monoclinic CdMgO6Zn4 (C2/m), (100) surface plane, film thickness 19.5 Å
functional: GGA-PBEsol
computed direct band gap: 0.758 eV

hexagonal AgCa3In3Si2 (P-62m)
functional: r²SCAN
K0: 57 GPa